DFT results

Task: estimate the DFT-r2SCAN result for tetragonal La2AsO2 (I4/mmm, #139).
Answer: spectral reflectance R(λ) at 450 nm 16 %, spectral reflectance R(λ) at 550 nm 9 %, spectral reflectance R(λ) at 633 nm 13 % and spectral reflectance R(λ) at 650 nm 26 %

Task: estimate the DFT-r2SCAN result for orthorhombic intermetallic Pd8GaSn2 (Immm, #71).
Answer: spectral reflectance R(λ) at 450 nm 57 %, spectral reflectance R(λ) at 550 nm 61 %, spectral reflectance R(λ) at 633 nm 62 % and spectral reflectance R(λ) at 650 nm 63 %